First-principles data

Compound & Symmetry & Case & Functional & Remark & Result \\
\hline
Cr$_3$Mn$_2$KTe$_8$ & C2/m, No. 12 & - & r2SCAN+rVV10 & - & volume 27.1 Å³ per atom \\
In0.1875Al0.0625Ga0.75As/In0.375Ga0.625As0.625P0.375 on GaAs(001) & - & - & HSE06+SOC & - & electron barrier from the first layer into the second 0.0217 eV; hole barrier from the first layer into the second 0.109 eV; computed first layer's gap 1.12 eV; computed second layer's gap 1.25 eV \\
Cd$_2$Li$_3$Cl$_7$ & Cmc2$_1$, No. 36 & - & r²SCAN & - & energy above hull 39 meV/atom; cohesive energy 3.02 eV/atom; density 3.16 g/cm³ \\
Y2ZrO5 & Pnma & temperature: 300 & Boltzmann equation in PET-MAD, on a structure that the potential relaxed and DFT didn't & - & share of the lattice thermal conductivity that is tunnelling between modes at 300 K by the Boltzmann equation in a learned potential 10.70 %; share of the heat-carrying phonons' scattering that is by four-phonon collisions at 300 K by the Boltzmann equation in a learned potential 1.8 %; free path beyond which half of the heat is carried at 300 K by the Boltzmann equation in a learned potential 32.2 nm; lattice thermal conductivity along a at 300 K by the Boltzmann equation in a learned potential 5.32 W/(m K); lattice thermal conductivity along b at 300 K by the Boltzmann equation in a learned potential 8.51 W/(m K); lattice thermal conductivity along c at 300 K by the Boltzmann equation in a learned potential 6.71 W/(m K) \\
Ga$_2$RhNi & P4/mmm, No. 123 & - & r²SCAN & - & computed band gap 0.00 eV \\
InTi$_2$N & R$\bar{3}$m, No. 166 & - & r²SCAN & - & volume 14.3 Å³ per atom \\
Ba3V2O7 & I4/mmm & - & HSE06 & - & computed least direct gap 1.80 eV \\
SnPd & Pnma, No. 62 & - & r²SCAN & metallic, and in good metals electrons carry most of the heat & electronic thermal conductivity by Wiedemann Franz at 300 K 61 W/(m K); longitudinal sound speed 4.10 km/s; transverse sound speed 2.04 km/s; mean sound speed 2.29 km/s; Debye temperature 253 K; minimum lattice thermal conductivity 0.63 W/(m K) \\
LuBaO$_6$Br & P312, No. 149 & under an applied pressure of 6 GPa & PBEsol & - & volume 14.4 Å³ per atom \\
Fm-3m Al(100) on P4/mmm BaNb4O6(001) & - & - & r2SCAN+rVV10 & - & work of separation 1.21 J/m²; shortest distance across 1.95 Å; contact potential 1.21 eV \\
K$_2$GeCl$_4$F$_2$ & C2/m, No. 12 & - & r²SCAN & - & field gradient Vzz (K) -0.86 ×10²¹ V/m²; field gradient's asymmetry (K) 0.76; quadrupole coupling size (K) 1.25 MHz; highest NQR line (K) 0.684 MHz; field gradient Vzz (Ge) -4.98 ×10²¹ V/m²; field gradient's asymmetry (Ge) 0.01 \\
NaMnF4 & P21/c & - & r2SCAN+U & - & shear modulus 25.6 GPa; Young's modulus 66.4 GPa; Poisson ratio 0.30; density 3.32 g/cm³; hydrostatic bulk modulus 53.9 GPa; universal anisotropy index 2.3 \\
Sn$_2$PbO$_6$ & P321, No. 150 & - & r²SCAN & - & shear modulus 73 GPa; Young's modulus 192 GPa \\
RbSb$_2$PO$_{12}$S$_2$ & P$\bar{1}$, No. 2 & (011) surface, top layer Rb, then O, from the bulk band edges & r²SCAN & - & surface ionization energy 6.02 eV \\
PtCaTeO$_6$ & P312, No. 149 & - & r²SCAN & - & electrons per atom (filled shells, O 2p) 5.0; band centre from the valence band top (filled shells, O 2p) -3.30 eV \\
NbRbFr$_2$Te$_4$ & I$\bar{4}$2m, No. 121 & - & r2SCAN+rVV10 & - & nearest neighbours (Nb–Te) 2.63 Å; nearest neighbours (Rb–Te) 3.55 Å; nearest neighbours (Fr–Te) 3.78 Å \\
GdAl$_{0.125}$Sc$_{0.875}$O$_3$ & Pnma, No. 62 & random alloy & r²SCAN & - & volume 12.3 Å³ per atom \\
I4/mmm SrO2(001) on R-3c LaAlO3(01-12) & - & - & r2SCAN+rVV10 & - & shortest distance across 2.44 Å \\
Cu3TaTe4 & P-43m & elements: metals & r2SCAN+rVV10 & another defect is cheaper & energy of the cheapest swap of two unlike atoms 3.00 eV \\
YAg5 & C2/m & on the lattice of ScAg5 & SevenNet-0 (machine-learned potential) & - & bulk modulus 112 GPa \\
Ba2Pd4ZnGa3 & P-4m2 & - & r²SCAN & - & absorption of a small sphere in water (400 to 700 nm) 30 μm²/μm³; absorption of a small sphere in water (700 to 1350 nm) 5.1 μm²/μm³ \\
CrMn$_2$Si & Fm$\bar{3}$m, No. 225 & - & r²SCAN & - & interband ε2 (3 eV) 18; interband ε2 (5 eV) 12 \\
CuLiCs$_2$H$_4$ & Fddd, No. 70 & - & r²SCAN & - & energy above hull 0.0 meV/atom; cohesive energy 2.32 eV/atom; density 3.56 g/cm³ \\
B1 RbH & - & rubidium-site vacancy & r2SCAN+rVV10 with HSE06 band edges & further charges may be stable & transition level above valence band (+1/-1) 1.92 eV; transition level below conduction band (+1/-1) 1.98 eV \\